Calculated properties

| compound | symmetry | theory | result |
|---|---|---|---|
| V₂NiS₆ | C2/m, no. 12 | r²SCAN+D3(BJ) | volume of the conventional unit cell 298.8 Å³; number of formula units Z 2; volume per atom 16.60 Å³ |
| Bi₃Mn₄ | C2/m, no. 12 | PET-OMat-S (machine-learned potential) | volume of the conventional unit cell 602.5 Å³; number of atoms in the cell 28 |
| TiTa3C4 | C2/m | r2SCAN | volume of the conventional unit cell 174.8 Å³; number of atoms in the cell 16 |
| AlGa₂N₂As | P3m1, no. 156 | HSE06 | volume of the conventional unit cell (12 atoms) 171.6 Å³ |
| B2 NbRu | Pm-3m | SevenNet-0 (machine-learned potential) | volume of the conventional unit cell (Z = 1) 32.37 Å³ |
| C40 moly disilicide | - | PBE | volume of the conventional unit cell (Z = 3) 122.1 Å³; volume per atom 13.57 Å³ |
| AgCo₄Ti₃ | R3̄m, no. 166 | r2SCAN | volume of the conventional unit cell (hexagonal axes, 24 atoms) 307.9 Å³ |
| AlZnCuPd | F4̄3m, no. 216 | HSE06 | volume of the conventional unit cell (Z = 4) 219.6 Å³ |